First-principles data

Within r²SCAN, HfZnGa (P63/mmc) is found to have a formation enthalpy of -0.44 eV per atom.